Formula & Space group & Method & Remark & Result \\
\hline
Ca3Mg5Zn10 & #9 & DFT-r2SCAN & - & cell volume 1371 Å³; number of atoms in the cell 72; volume per atom 19.04 Å³ \\
B2N3Sc & #12 & rev-vdW-DF2 & - & unit-cell volume 213.8 Å³; number of atoms in the cell 24 \\
InGaAl8As4P6 & Pm & GFN1-xTB (tight binding) & - & unit cell volume 438.7 Å³; number of formula units Z 1 \\
hexagonal Na3Sb & P63/mmc & DFT-PBE & - & conventional cell volume (Z = 2) 238.0 Å³; volume per atom 29.75 Å³ \\
Fr3UCl6 & P21/c & r2SCAN+U & - & unit-cell volume (Z = 2) 845.6 Å³ \\
Cu2GaMnSe4 & #40 & CHGNet 0.3.0 (machine-learned potential) & not the ground state & conventional cell volume 720.7 Å³; number of atoms in the cell 32 \\
FNbO2 & #9 & r2SCAN+rVV10 & - & unit-cell volume (Z = 4) 219.4 Å³ \\
MnNbRhSe4 & Cm & DFT-r2SCAN & - & volume of the conventional unit cell 289.9 Å³; number of atoms in the cell 14 \\
ordered PtTiSi0.5Ge0.5 & #99 & PET-OMat-S (machine-learned potential) & - & cell volume V (6 atoms) 94.97 Å³ \\
Zr2NbCN & C2 & DFT-r2SCAN & - & volume of the conventional unit cell 282.6 Å³; number of formula units Z 4 \\
Au2CsIn5 & #71 & DFT-r2SCAN & - & unit-cell volume 432.5 Å³; number of formula units Z 2 \\
HgN16Y7Zr8 & #2 & DFT-PBEsol & - & volume of the conventional unit cell (Z = 1) 412.5 Å³ \\
CTaTi & #156 & DFT-PBE & - & unit cell volume 40.39 Å³; number of atoms in the cell 3 \\
B12Cr2V5 & #71 & DFT-r2SCAN & - & unit cell volume (38 atoms) 300.6 Å³; volume per atom 7.910 Å³ \\
Ga2PSb & #156 & MACE-MPA-0 (machine-learned potential) & - & cell volume 102.0 Å³; number of formula units Z 1 \\
As3Ga6P2Sb & #115 & GFN1-xTB (tight binding) & - & volume of the unit cell (Z = 1) 291.1 Å³ \\
Ga2S4Sb & #87 & r2SCAN+rVV10 & - & cell volume 327.0 Å³; number of atoms in the cell 14; volume per atom 23.36 Å³ \\
WMoO6 & Imma & PET-OMAD-S (machine-learned potential) & - & cell volume 446.3 Å³; number of formula units Z 4 \\
AuTa8 & #139 & optPBE-vdW & - & cell volume (18 atoms) 328.9 Å³ \\
AuBrCs2 & #166 & SevenNet-0 (machine-learned potential) & - & volume of the unit cell (hexagonal axes, Z = 3) 617.2 Å³ \\
C2Ge2PbSi3 & #8 & GFN1-xTB (tight binding) & - & conventional cell volume 297.2 Å³; number of formula units Z 2 \\
CsPrTe2 & R-3m & DFT-PBE & - & cell volume V (hexagonal axes) 616.2 Å³; number of atoms in the cell 12 \\
TaWZn4 & F-43m & DFT-r2SCAN & - & volume of the conventional unit cell (Z = 4) 336.5 Å³; volume per atom 14.02 Å³ \\
As4Be2GeSn & #17 & r2SCAN+rVV10 & - & unit cell volume 333.0 Å³; number of formula units Z 2; volume per atom 20.81 Å³ \\
BaMg2Pt3 & #191 & DFT-r2SCAN & - & unit cell volume 120.8 Å³; number of formula units Z 1; volume per atom 20.13 Å³ \\
KNp2Te6 & #71 & DFT-PBEsol & - & conventional cell volume (Z = 2) 581.2 Å³; volume per atom 32.29 Å³ \\
AsInO4 & #88 & DFT (LDA) & - & volume of the conventional unit cell (Z = 4) 256.3 Å³ \\
Co2ZrSi2 & I4/mmm & DFT-PBEsol & - & conventional cell volume (10 atoms) 131.5 Å³; volume per atom 13.15 Å³ \\
B10Ra5Rh14 & #69 & DFT-r2SCAN & - & cell volume (116 atoms) 1731 Å³ \\
HfPt2 & #139 & DFT-r2SCAN & - & volume of the conventional unit cell 102.6 Å³; number of atoms in the cell 6; volume per atom 17.10 Å³ \\
B31 NiSi & - & DFT-PBEsol & - & volume of the unit cell (Z = 4) 94.45 Å³ \\
BiTa2Ti & #63 & DFT-PBEsol & - & volume of the conventional unit cell 309.8 Å³; number of formula units Z 4 \\